Computed values

## LaPdMnGe2 in No. 119, pressurized to 5 GPa
PBEsol results
density of states within about 0.2 eV of the Fermi energy: 0.544 states/eV per atom
spin polarization ratio near the Fermi energy: -0.87 %
largest on-site spin moment: 3.243 Bohr magnetons

## La6InTe5 in C2/m
r2SCAN+rVV10 results
density of states at the Fermi level: 0.50 per eV per atom

## Im-3m Na(110) on F-43m GaAs(110)
r2SCAN+rVV10 results
shortest distance across the interface: 2.86 Å
interface dipole potential step ΔV: -1.87 eV

## GeTe2 (germanium ditelluride) in No. 139
HSE06 results
calculated E_gap: 0.0 eV
measured: GeTe2 (amorphous): optical gap = 0.85 eV (film, as-deposited by vacuum evaporation, Tauc plot)

## AlGaN2(0001) contacted by tungsten diboride
r2SCAN results
specific interfacial energy: 1.23 J m-2

## CaMn8S16 in P-3m1, at 300 K
r2SCAN+rVV10 results
remark: metallic, and in good metals electrons carry most of the heat; the lattice part leaves out scattering by electrons, so may be too high
κ_lat (a axis): 9.4 W/(m K)
κ_lat (b axis): 9.4 W/(m K)
κ_L,c: 1.7 W/(m K)

## LaMg2Bi2 in P-3m1, wavelength: 633, thickness: 10
PBEsol, for the best-conducting or the mean polarisation results
remark: above a zero of ε1 at 1.03 eV that is too damped to count
energy ħω_pl of the lowest plasma resonance (highest-conductivity or mean polarisation): 11.35 eV

## LaNaOSe in P4/nmm, on the lattice of LaAgOSe
r2SCAN+D3(BJ) results
lowest zone-center optical phonon frequency (negative if imaginary): 77.79 1/cm
ε_∞ (isotropic average): 4.972
directionally averaged long-wavelength refractive index: 2.230
optical anisotropy Δn (n_e − n_o): -0.108

## InGeSe in R-3m, Ge vacancy, in the growth that favours it most
r2SCAN+rVV10 with HSE06 band edges results
defect formation energy at mid-gap: 2.26 eV

## Cd2ICl5 in C2
PBEsol results
highest Γ-point phonon frequency of the simulation cell: 274.9 1/cm
mixing enthalpy with respect to C2 CdI3 and C2 CdCl3: -90.19 meV/atom

## Au5Zn6 in No. 71
r2SCAN results
density of states at the Fermi level: 0.27 per eV per atom

## V5B6 in No. 65
r2SCAN+DMFT at 600 K with a fixed double counting results
smaller of the magnetic-ion shares of the valence and conduction band edge states in DMFT, taken as 0 when no gap exists or a wide band sets it: 0.00 %

## CsHfCl5 in No. 71
r2SCAN+rVV10 results
heat of formation: -2.3 eV atom⁻¹

## Mg2MoGa3 in Cmcm
r2SCAN results
elastic stiffness constant C11: 153 GPa
elastic stiffness constant C12: 71.5 GPa
elastic stiffness constant C13: 47.5 GPa
elastic stiffness constant C22: 230 GPa
elastic stiffness constant C23: 40.2 GPa
elastic stiffness constant C33: 180 GPa

## ZnH2Se2O8 in No. 14
r2SCAN results
energy separation between the two highest valence bands: 0.00 eV

## Sc3ZrCo8 in R3m
r2SCAN results
μ_0M_s: 0.57 T
spin polarization ratio at the Fermi level: -44 %

## Sr2Ca(BO3)2 in No. 12
r2SCAN results
maximum phonon frequency: 1377 1/cm
highest LO phonon frequency at Γ: 1377 1/cm
first moment of the normalized phonon density of states: 458 1/cm
equivalent Debye temperature for the first phonon frequency moment: 878 K
largest phonon band gap: 251 1/cm
zero-point vibrational energy (ZPVE): 85.1 meV/atom

## CsAu(NH3) in C2/c, electrons
HSE06 with spin–orbit coupling results
thermoelectric power (TEP) at 300 K with doping of 1e+18 per cubic centimetre: -524 uV/K
thermoelectric power (TEP) at 300 K with doping of 1e+19 per cubic centimetre: -330 uV/K
thermoelectric power (TEP) at 300 K with doping of 1e+20 per cubic centimetre: -158 uV/K
thermoelectric power (TEP) at 300 K with doping of 1e+21 per cubic centimetre: -30 uV/K

## Cs3Rb3NiF8 in No. 166
r2SCAN+U results
m_e*: 0.65 mₑ

## CdSnSbP in No. 9
HSE06 with spin–orbit coupling results
thermoelectric power of the undoped crystal along its lowest-resistivity direction at 300 K: -417 uV/K
thermoelectric power of the undoped crystal along its lowest-resistivity direction at 600 K: -271 uV/K
thermoelectric power of the undoped crystal along its lowest-resistivity direction at 900 K: -190 uV/K
S (undoped, second-best conducting axis, 300 K): -723 uV/K
S (undoped, second-best conducting axis, 600 K): -365 uV/K
S (undoped, second-best conducting axis, 900 K): -245 uV/K

## PdPt2Al2 in No. 127
r2SCAN results
calculated band gap with SOC: 0.00 eV

## α-perfluoromethane in No. 15, pressurized to 4 GPa
HSE06+D3 results
m_e*: 0.63 mₑ

## V5Fe in No. 65
r2SCAN results
crystal density: 6.80 g/cm³

## CaPt3Cu2 in P6/mmm
TM results
heat of formation: -0.4 eV atom⁻¹